r²SCAN gives SrLaS2F (P4/nmm) a molar heat capacity at constant volume at 50 K of 36.0 J/(mol K), a molar heat capacity at constant volume at 100 K of 76.5 J/(mol K), a molar heat capacity at constant volume at 200 K of 107.5 J/(mol K), a molar heat capacity at constant volume at 298 K of 116.5 J/(mol K), a molar heat capacity at constant volume at 600 K of 122.5 J/(mol K) and a molar heat capacity at constant volume at 1000 K of 124.0 J/(mol K).
r²SCAN predicts that Ce2Ir3Ge5 (Ibam) has an energy above the hull (EAH) of 0.0 meV/atom, an energy of cohesion of 5.68 eV/atom, a density of states at the Fermi level of 0.59 per eV per atom, a Sommerfeld parameter γ from the bare DOS at EF of 13.9 mJ/(mol K²), a mass per unit volume of 10.94 g/cm³ and a formation energy per atom including spin-orbit coupling of -0.803 eV/atom.
PBEsol+DMFT predicts that ScCo2AlGa (Cmmm) (superlattice period 1 + 1) has a coefficient of the T-linear term in the electronic heat capacity of 8.835 mJ/(mol K²).
r²SCAN gives Co5Ni4Pt (P1) an energy above the hull (EAH) of 45 meV/atom, an energy of cohesion of 4.81 eV/atom, a density of states at the Fermi level of 0.89 per eV per atom, a Sommerfeld parameter γ from the bare DOS at EF of 21.0 mJ/(mol K²), a mass per unit volume of 10.76 g/cm³ and a formation energy per atom including spin-orbit coupling of -0.016 eV/atom.
PBEsol+DMFT gives VPd (Pmma) (+1.5% axial strain in the [100] direction) a coefficient of the T-linear term in the electronic heat capacity of 9.352 mJ/(mol K²).
r²SCAN gives La3Zn2Sn2 (Immm) an energy above the hull (EAH) of 8 meV/atom, an energy of cohesion of 3.77 eV/atom, a density of states at the Fermi level of 0.57 per eV per atom, a Sommerfeld parameter γ from the bare DOS at EF of 9.38 mJ/(mol K²), a mass per unit volume of 6.50 g/cm³ and a formation energy per atom including spin-orbit coupling of -0.735 eV/atom.
r²SCAN predicts that YPd2Cu (I4/mmm) has an energy above the hull (EAH) of 84 meV/atom, an energy of cohesion of 4.67 eV/atom, a density of states at the Fermi level of 0.28 per eV per atom, a Sommerfeld parameter γ from the bare DOS at EF of 2.60 mJ/(mol K²) and a mass per unit volume of 8.98 g/cm³.
r²SCAN predicts that Pt6GaSb (P4/mmm) has an energy above the hull (EAH) of 47 meV/atom, an energy of cohesion of 5.26 eV/atom, a density of states at the Fermi level of 0.38 per eV per atom, a Sommerfeld parameter γ from the bare DOS at EF of 7.20 mJ/(mol K²), a mass per unit volume of 17.94 g/cm³ and a formation energy per atom including spin-orbit coupling of -0.288 eV/atom.
r2SCAN+rVV10 predicts that Tl2TeS3 (Pnma) has a phonon entropy Sph(50 K) of 64.2 J/(mol K), a phonon entropy Sph(100 K) of 129.6 J/(mol K), a phonon entropy Sph(200 K) of 216.0 J/(mol K), a phonon entropy Sph(298 K) of 271.8 J/(mol K), a phonon entropy Sph(600 K) of 373.8 J/(mol K) and a phonon entropy Sph(1000 K) of 449.4 J/(mol K).
a learned potential, harmonic, on a structure that the potential relaxed and DFT didn't gives MgAl(HPO4)(PO4)·2H2O (P21) a first phononic band gap edge ratio from a machine-learned interatomic potential (upper/lower, 1 when there is no gap) of 1.03, a MLIP zero-point energy E_ZPE of 154.3 meV/atom and a S_vib (298 K, MLIP) of 249 J/(mol K).
r2SCAN+rVV10 gives La2Ga2IBr (P3m1) an energy above the hull (EAH) of 1 meV/atom, an energy of cohesion of 4.32 eV/atom, a density of states at the Fermi level of 0.13 per eV per atom, a Sommerfeld parameter γ from the bare DOS at EF of 1.80 mJ/(mol K²), a mass per unit volume of 5.62 g/cm³ and a formation energy per atom including spin-orbit coupling of -1.405 eV/atom.
In experiments on S (orthorhombic, Fddd), the standard entropy is 31.8 J/(mol K) (298.15 K). r2SCAN+rVV10, harmonic gives S (P4/n) an edge wavenumber ratio ν_high/ν_low for the first gap in the r2SCAN lattice vibration spectrum (1 in the absence of a gap) of 1.4, a DFT-r2SCAN zero point energy of 44.2 meV/atom and a vibrational entropy S_vib at 298 K (r2SCAN) of 31.0 J/(mol K).